1. wolframite-type scandium orthotantalate: DFT (r2SCAN) theoretical density 6.89 g/cm^3, energy relative to the most stable decomposition products -72 meV per atom, cohesive energy Ec 7.35 eV atom⁻¹
2. Co6Ir [No. 166]: DFT (r2SCAN) theoretical density 11.18 g/cm^3, cohesive energy Ec 5.06 eV atom⁻¹, electronic DOS g(EF) 0.70 per eV per atom
3. Na2BaCuGaSi3 [Pmn21]: DFT (r2SCAN) theoretical density 3.54 g/cm^3, energy relative to the most stable decomposition products 11 meV per atom, cohesive energy Ec 3.37 eV atom⁻¹
4. FeRh4ZnPb2 [P4/mmm]: DFT (PBEsol) theoretical density 12.72 g/cm^3, mean nearest-neighbour (NN) spacing 2.726 angstrom, lattice constant a 4.211 angstrom, unit-cell parameter c 6.971 angstrom, mean bond length between the Pb site and its 8 nearest neighbours 2.733 angstrom
5. MgHg2CoTe4 [No. 121]: r²SCAN+rVV10 theoretical density 6.44 g/cm^3, energy relative to the most stable decomposition products 66 meV per atom, cohesive energy Ec 2.60 eV atom⁻¹
6. As2O3F4 [No. 15]: DFT (r2SCAN) theoretical density 4.18 g/cm^3, energy relative to the most stable decomposition products 98 meV per atom, cohesive energy Ec 3.66 eV atom⁻¹
7. Cs4Si2As3P [No. 8]: DFT (r2SCAN) theoretical density 3.949 g/cm^3, mean nearest-neighbour (NN) spacing 2.833 angstrom, lattice constant a 16.27 angstrom, unit cell dimension b 6.385 angstrom, unit-cell parameter c 7.646 angstrom, β (conventional cell) 116.7 degrees
8. La3PbN [Pm-3m]: r²SCAN+rVV10 theoretical density 7.96 g/cm^3, cohesive energy Ec 5.25 eV atom⁻¹, electronic DOS g(EF) 0.632 per eV per atom
9. TiGe2O6 [No. 15]: r²SCAN+U theoretical density 4.14 g/cm^3, energy relative to the most stable decomposition products 51 meV per atom
10. CdInPS [No. 160]: DFT (r2SCAN) theoretical density 4.71 g/cm^3, energy relative to the most stable decomposition products 12 meV per atom, cohesive energy Ec 3.03 eV atom⁻¹
11. SrCaMoO5 [No. 33]: DFT (r2SCAN) theoretical density 4.73 g/cm^3, cohesive energy Ec 5.78 eV atom⁻¹
12. non-crystalline (SnO2)0.488(Ga2O3)0.22(ZnO)0.293: r²SCAN+rVV10 (remark: a learned potential made the glass) density (d) 5.979 g/cm^3, elastic modulus (E) 121.884 GPa, average cation coordination 5.185, average bond length d_avg 1.999 angstrom, formation energy -1.803 eV atom⁻¹
13. a-Zr67Ir27Si6 (at.%): DFT (r2SCAN) (remark: a learned potential made the glass) density (d) 9.387 g/cm^3, mean coordination number 12.25, average bond length d_avg 3.067 angstrom, formation energy -0.592 eV atom⁻¹
14. AlSi3C3 [No. 193]: DFT (r2SCAN) theoretical density 3.14 g/cm^3, cohesive energy Ec 5.76 eV atom⁻¹, electronic DOS g(EF) 0.03 per eV per atom
15. BaSrZn [No. 129]: r²SCAN+rVV10 theoretical density 4.08 g/cm^3, energy relative to the most stable decomposition products 8 meV per atom, cohesive energy Ec 2.08 eV atom⁻¹, electronic DOS g(EF) 0.91 per eV per atom
16. Sr4Bi6O13 [Amm2], no spin: hybrid DFT (HSE06) theoretical density 7.20 g/cm^3
17. LuAuGe [No. 186]: DFT (r2SCAN) theoretical density 12.35 g/cm^3, energy relative to the most stable decomposition products -66 meV per atom, cohesive energy Ec 4.70 eV atom⁻¹, electronic DOS g(EF) 0.11 per eV per atom
18. NbFeBe4 [No. 216]: DFT (r2SCAN) theoretical density 5.15 g/cm^3, energy relative to the most stable decomposition products 71 meV per atom, cohesive energy Ec 4.55 eV atom⁻¹, electronic DOS g(EF) 0.66 per eV per atom
19. VB2O4 [No. 15]: r²SCAN+U theoretical density 4.04 g/cm^3, energy relative to the most stable decomposition products -21 meV per atom
20. Hf3Sn [No. 194]: DFT (r2SCAN) theoretical density 12.65 g/cm^3, mean nearest-neighbour (NN) spacing 3.116 angstrom, lattice constant a 6.245 angstrom, unit-cell parameter c 5.086 angstrom, mean bond length between the Hf site and its 12 nearest neighbours 3.120 angstrom
21. non-crystalline (Ta2O5)0.408(PbO)0.592: r²SCAN+rVV10 (remark: a learned potential made the glass) density (d) 8.109 g/cm^3, elastic modulus (E) 52.932 GPa, average cation coordination 5.700, average bond length d_avg 2.206 angstrom, formation energy -2.554 eV atom⁻¹
22. MnFe4N5 [No. 160]: DFT (r2SCAN) theoretical density 5.32 g/cm^3, energy relative to the most stable decomposition products 35 meV per atom, cohesive energy Ec 4.79 eV atom⁻¹, electronic DOS g(EF) 0.22 per eV per atom
23. c-boron monoarsenide, uniaxial strain ε = +1.6% along [110]: DFT (r2SCAN) theoretical density 5.131 g/cm^3, mean nearest-neighbour (NN) spacing 2.073 angstrom, minimum first-shell distance around As 2.073 angstrom, longest As–X distance (X = first-shell neighbor) 2.089 angstrom, strain averaged over the two transverse directions -0.198 %; vs experiment: unstrained BAs (zincblende, F-43m): density 5.22 g/cm³ (300 K)
24. Sn12Ge4Si [No. 227]: DFT (r2SCAN) theoretical density 4.76 g/cm^3, energy relative to the most stable decomposition products 77 meV per atom, cohesive energy Ec 3.38 eV atom⁻¹
25. PdTi2O6 [No. 14], NM calculation: DFT (r2SCAN) theoretical density 5.27 g/cm^3, cohesive energy Ec 5.74 eV atom⁻¹
26. YBeGe2 [Cmcm]: r²SCAN+rVV10 theoretical density 5.75 g/cm^3, energy relative to the most stable decomposition products 115 meV per atom, cohesive energy Ec 4.56 eV atom⁻¹, electronic DOS g(EF) 0.31 per eV per atom
27. magnesium tellurite [No. 148]: r²SCAN+rVV10 theoretical density 4.55 g/cm^3, cohesive energy Ec 4.51 eV atom⁻¹
28. amorphous Si67La33 oxynitride with 39% N: r²SCAN+rVV10 (remark: a learned potential made the glass) mass per unit volume 4.24 g/cm^3
29. BaSr16Zn7W8O48 [No. 2]: DFT (r2SCAN) theoretical density 6.79 g/cm^3, energy relative to the most stable decomposition products 38 meV per atom, cohesive energy Ec 5.71 eV atom⁻¹
30. non-crystalline (SiO2)0.864(Na2O)0.136: r²SCAN+rVV10 (remark: a learned potential made the glass; the cells have voids) mass per unit volume 2.32 g/cm^3
31. RaNbO3 [No. 194]: DFT (r2SCAN) theoretical density 8.06 g/cm^3, energy relative to the most stable decomposition products 39 meV per atom, cohesive energy Ec 6.26 eV atom⁻¹
32. Ru4AlSi3 [No. 139]: DFT (r2SCAN) theoretical density 8.59 g/cm^3, energy relative to the most stable decomposition products 5 meV per atom, cohesive energy Ec 6.08 eV atom⁻¹, electronic DOS g(EF) 0.17 per eV per atom